Computed values

| formula | space group | functional | interlayer slip barrier (harder-to-shear interface if there are two) [meV/Å^2] |
|---|---|---|---|
| B2SSe | P3m1 | rev-vdW-DF2 | 1.22 |